DFT results

Calculations on GaIn2MnO6 (space group No. 187) with r²SCAN yield a unit cell volume (10 atoms) of 115.2 Å³. With r²SCAN, we obtain for Pd3Se2S (space group No. 135) a volume of the conventional unit cell of 920.2 Å³, a number of atoms in the cell of 48 and a volume per atom of 19.17 Å³. With r²SCAN, we obtain for Cu2Pd5V (space group No. 123) a unit cell volume of 110.9 Å³ and a number of atoms in the cell of 8. With r²SCAN, we obtain for trigonal BaSi2 (space group P-3m1) a unit cell volume of 76.56 Å³, a number of formula units Z of 1 and a volume per atom of 25.52 Å³.